r²SCAN run on AlBe2SiTh2 in P-6m2 finished: volume of the conventional unit cell = 120.3 Å³, number of formula units Z = 1